BaMgPd2Zn2 (P-3m1) | PET-OMAD-S (machine-learned potential) | cell volume: 125.2 Å³ | number of atoms in the cell: 6
CuAg2Al (I4/mmm) | optB88-vdW | cell volume (8 atoms): 128.1 Å³
Ba2B6O9(OH)4 (P2_1) | optB88-vdW | cell volume (Z = 2): 497.0 Å³
Cu3Ti2Ta2O12 (C2/m) | DFT-r2SCAN | cell volume (38 atoms): 411.2 Å³
Ta2NbW8 (C2/m) | DFT-r2SCAN | cell volume (22 atoms): 360.1 Å³ | volume per atom: 16.37 Å³
Pt2GeSi (Pmn21) | DFT-PBE | cell volume: 129.0 Å³ | number of atoms in the cell: 8
CO2 (P42/mnm) | optB88-vdW | cell volume (6 atoms): 82.26 Å³ | volume per atom: 13.71 Å³
In2Ga2SbAs3 (R3m) | DFT-PBE | cell volume (hexagonal axes, 24 atoms): 680.4 Å³
Ni2SnCuIn2 (P-6m2) | PET-OMat-S (machine-learned potential) | cell volume: 106.4 Å³ | number of atoms in the cell: 6
Cs2AgF6 (Cmc2_1) | DFT-r2SCAN | cell volume: 708.8 Å³ | number of atoms in the cell: 36
Ba2ThGeO6 (P6_3/mmc) | DFT-r2SCAN | cell volume (Z = 4): 632.4 Å³
Ga4AsSb3 (Pmm2) | DFT-r2SCAN | cell volume: 217.8 Å³ | number of formula units Z: 1